We ran PET-OMAD-S (machine-learned potential) on AgPd2Ca2 (C2/m, monoclinic) and found that its unit-cell volume (10 atoms) is 211.7 Å³.

We ran r2SCAN+U on PtFeBa2O6 (R-3m, rhombohedral) and found that its unit-cell volume (hexagonal axes, 60 atoms) is 823.8 Å³.

When GaMo6Sb (Pm-3, cubic) is calculated with r2SCAN, the unit-cell volume (8 atoms) is 126.3 Å³.

We ran PBEsol on NiNa2Sr2O2Se2 (I4/mmm, tetragonal) and found that its unit-cell volume (18 atoms) is 330.6 Å³.